Simulation summary

## P42/mnm TiO2 (101) with a P21/c MoO2 (010) overlayer, lattice match 2
r2SCAN+rVV10 results
minimum distance across the interface d_min: 1.84 angstrom
interface dipole: 1.18 eV

## P63mc CdS (11-20) with a Pnma TiSi (001) overlayer
r2SCAN+rVV10 results
minimum distance across the interface d_min: 2.27 angstrom
interface dipole: -0.401 eV